Simulation summary

triclinic lithium zirconium cobalt oxide Li5Zr2Co3O10 (P1, No. 1) / PBE+U (remark: another spin order may be lower) / total magnetization per formula unit 4.0 μ_B
rhombohedral sodium thulium selenide NaTmSe2 (R-3m, No. 166) / PBEsol+SOC (remark: another spin order may be lower) / total magnetization per formula unit 1.62 μ_B
Cu2MnTiO6 (P21/m) / r²SCAN+U / total magnetization per formula unit 0.00 μ_B
rhombohedral magnesium zinc nickel telluride Mg24Zn7NiTe32 (R3m, No. 160) / r²SCAN+rVV10 (remark: the magnetic order is undecided) / total magnetization per formula unit 2.00 μ_B
trigonal K3O8P2Tb (P-3m1, No. 164) / r2SCAN (remark: 4f moments left out) / total magnetization per formula unit 0.00 μ_B
MoPt2-type Pt2V / optB86b-vdW / total magnetization per formula unit 0.00 μ_B
LaV3SiBi (Amm2) / r2SCAN (remark: the magnetic order is undecided) / total magnetization per formula unit 0.63 μ_B
antiperovskite InNSc3 / r2SCAN / total magnetization per formula unit 0.00 μ_B
tetragonal Co3Pd4 intermetallic (I4/mmm, No. 139) / r2SCAN (remark: the magnetic order is undecided) / total magnetization per formula unit 7.12 μ_B
monoclinic Cu2GeMnSe3Te (Cm, No. 8) / vdW-DF (remark: another spin order may be lower) / total magnetization per formula unit 4.87 μ_B
monoclinic molybdenum chloride MoCl5 (C2/m, No. 12) / PBE / total magnetization per formula unit 1.00 μ_B
tetragonal cesium cadmium phosphide CsCdP (P4/nmm, No. 129) / r²SCAN+rVV10 / total magnetization per formula unit 0.00 μ_B